Simulation summary

| compound | space group | case | experiment | method | linear specific heat coefficient γ [mJ/(mol K²)] |
|---|---|---|---|---|---|
| Mg2Rh(110) slab | I4/mmm, tetragonal | 4.5 Å thick | - | PBEsol+DMFT | 4.857 |
| B20 MnSi | P2_13, cubic | - | Sommerfeld coefficient 36 mJ/(mol K²) (B20, helical magnetic state) | PBEsol+DMFT | 11.148 |
| cubic perovskite BaNbO3 | Pm-3m, cubic | -0.5% isotropic strain within the (111) plane | - | PBEsol+DMFT | 4.425 |
| Ni9In2Sb | P-3m1 | - | - | PBEsol+DMFT | 49.70 |